Q: What does r²SCAN give for the sodium nickel oxide Na<sub>2</sub>NiO<sub>2</sub> (Cmc2<sub>1</sub>)?
A: The total spin moment is 0.00 μB/formula unit.

Task: estimate the HSE06+D3 result for As<sub>2</sub>Te<sub>2</sub>Se (R-3m).
Answer: magnetic moment 0.00 μB/formula unit